PET-MAD-S 1.6 (machine-learned potential) predicts that ordered RbGa0.5Al0.5O2 [I-4] has a unit cell volume (16 atoms) of 253.7 Å³.
r²SCAN+rVV10 predicts that KLiBr2 [R-3m] has a unit cell volume (hexagonal axes) of 323.8 Å³ and a number of formula units Z of 3.
r²SCAN gives Sr2IrZn [Amm2] a unit cell volume (Z = 2) of 222.6 Å³.
HSE06+D3(BJ) gives PdS2Cl2 [C2/m] a unit cell volume of 200.0 Å³ and a number of atoms in the cell of 10.
r²SCAN gives Mo4Se3 [R-3m] a unit cell volume (hexagonal axes) of 372.3 Å³ and a number of formula units Z of 3.
r²SCAN gives Ti2FeAuCo2Al2 [P-4m2] (remark: not the ground state; doubtful: the cell isn't fully relaxed) a unit cell volume of 106.7 Å³, a number of formula units Z of 1 and a volume per atom of 13.34 Å³.
GGA-PBEsol gives Ir4ZrGa3 [Im-3m] a unit cell volume (16 atoms) of 234.8 Å³.
HSE predicts that BeSiN2 [P-4m2] has a unit cell volume (Z = 1) of 32.92 Å³.
AM05 predicts that ordered InAs0.5P0.5 [P3m1] has a unit cell volume of 107.6 Å³, a number of atoms in the cell of 4 and a volume per atom of 26.90 Å³.
MACE-MPA-0 (machine-learned potential) predicts that Sn3PbGe4Si4 [P1] has a unit cell volume of 311.9 Å³ and a number of formula units Z of 1.
PET-MAD-S 1.6 (machine-learned potential) predicts that Ge11Si5 [P3m1] has a unit cell volume of 351.8 Å³ and a number of formula units Z of 1.
GGA-PBEsol predicts that Sc4YN5 [I4/mmm] has a unit cell volume (20 atoms) of 237.5 Å³.
SevenNet-0 (machine-learned potential) predicts that LuCuO3 [R-3c] has a unit cell volume (hexagonal axes) of 317.4 Å³ and a number of atoms in the cell of 30.
SevenNet-l3i5 (machine-learned potential) predicts that Ti2Ag [I4/mmm] has a unit cell volume of 104.3 Å³ and a number of formula units Z of 2.
Stillinger-Weber (force field) gives ordered HgS0.5Se0.5 [P3m1] a unit cell volume (4 atoms) of 106.3 Å³ and a volume per atom of 26.57 Å³.
GGA-PBE predicts that Mn2AlSb [P21] has a unit cell volume (Z = 2) of 121.9 Å³.
GGA-PBE gives DyNiGe2 [Immm] a unit cell volume (Z = 8) of 569.6 Å³.
MACE-MPA-0 (machine-learned potential) predicts that tetragonal Na3SbS4 [P-421c] has a unit cell volume of 387.6 Å³, a number of formula units Z of 2 and a volume per atom of 24.23 Å³.
PET-OMat-S (machine-learned potential) gives CrN [I4/mmm] a unit cell volume of 35.17 Å³ and a number of atoms in the cell of 4.
r²SCAN predicts that Pb2Ge7Si [Imm2] has a unit cell volume of 515.3 Å³, a number of formula units Z of 2 and a volume per atom of 25.76 Å³.
r²SCAN+rVV10 predicts that Fe2NbSb [P-4m2] has a unit cell volume (20 atoms) of 312.2 Å³.
GGA-PBEsol predicts that In4Ga4Al4P11N [Fmm2] has a unit cell volume (Z = 4) of 1997 Å³.
r²SCAN predicts that TbRhIn5 [P4/mmm] has a unit cell volume (7 atoms) of 159.4 Å³.
MACE-MPA-0 (machine-learned potential) gives Bi2SeO6 [Ccce] a unit cell volume (Z = 4) of 518.4 Å³.